DFT results

* Ac2SiI2 (space group P-3m1), -1% biaxial strain in the (0001) plane: rev-vdW-DF2 strain normal to the (0001) plane 0.865 %
* rhombohedral Ag1 Sb1 Sn2 (space group #166), -0.5% (0001) biaxial strain: DFT-r2SCAN strain normal to the (0001) plane 0.722 %
* hexagonal Ga1 In1 S3 (space group #169), -1% (0001) biaxial strain: DFT-HSE06 strain normal to the (0001) plane 0.381 %
* hexagonal zirconium disulfide (space group #186), -1.5% (0001) biaxial strain: HSE06+D3 strain normal to the (0001) plane 0.698 %
* rhombohedral Cd4 Hg1 S1 Te4 (space group #160), -0.8% (0001) biaxial strain: DFT-r2SCAN strain normal to the (0001) plane 0.654 %